Simulation summary

ordered Mg0.2Cd0.8O (I4/m)
functional: DFT-r2SCAN
unit-cell volume: 247.2 Å³
number of atoms in the cell: 20

Ta2MnCoRu4 (P4/mmm)
functional: DFT-r2SCAN
unit-cell volume (8 atoms): 115.7 Å³

MgTi3S6 (P-3m1)
functional: r2SCAN+rVV10
unit-cell volume (Z = 1): 184.6 Å³

Sm2MnO4 (I4/mmm)
functional: r2SCAN+U
unit-cell volume (Z = 2): 191.9 Å³
volume per atom: 13.71 Å³

MnP-type nickel monosilicide (Pnma)
functional: DFT-PBEsol
unit-cell volume (8 atoms): 94.55 Å³

BaLaTi2O6 (P4/mmm)
functional: DFT-r2SCAN
unit-cell volume (10 atoms): 124.9 Å³

AsSe2 (C2/m)
functional: rev-vdW-DF2
unit-cell volume (Z = 4): 304.5 Å³

Tm2S3 (Ia-3)
functional: r2SCAN0
unit-cell volume: 1940 Å³
number of formula units Z: 16

WSn3S2Se6 (P3m1)
functional: rev-vdW-DF2
unit-cell volume (12 atoms): 279.1 Å³

wurtzite gallium nitride
functional: PET-OMAD-S+D3(BJ) (machine-learned potential)
unit-cell volume (4 atoms): 44.75 Å³

Cd6SeSTe4 (C2)
functional: DFT (LDA)
remark: doubtful: this method may have relaxed the cell to another structure than the given one
unit-cell volume: 627.3 Å³
number of formula units Z: 2

AgMgAsS4 (I-4)
functional: BEEF-vdW
unit-cell volume: 331.8 Å³
number of atoms in the cell: 14

IrSb2 (Pa-3)
functional: DFT-r2SCAN
unit-cell volume (Z = 4): 268.1 Å³

CuAgBr2 (P-4m2)
functional: GFN1-xTB (tight binding)
unit-cell volume: 111.1 Å³
number of formula units Z: 1

NiSi2 (Fm-3m)
functional: DFT-r2SCAN
unit-cell volume: 156.1 Å³
number of atoms in the cell: 12
volume per atom: 13.01 Å³

wurtzite InAs (P63mc)
functional: DFT-PBE
unit-cell volume: 118.4 Å³
number of atoms in the cell: 4